Simulation summary

r²SCAN+rVV10 run on ScAl₃ (111) (Pm3̄m)/WSe₂ (0001) (P6₃/mmc) stack finished: shortest distance across the interface = 3.35 Å, interface dipole potential step ΔV = 0.08 eV
r²SCAN+rVV10 run on Ni₂Si (100) (Pnma)/GdNbO₄ (010) (C2/c) stack finished: shortest distance across the interface = 1.87 Å, interface dipole potential step ΔV = 0.52 eV